DFT results

Task: estimate the DFT (r2SCAN) result for YBi2NpO8 (Cmmm).
Answer: nearest neighbours (Np–O) 1.88 Å, nearest neighbours (Bi–O) 2.18 Å and nearest neighbours (Y–O) 2.29 Å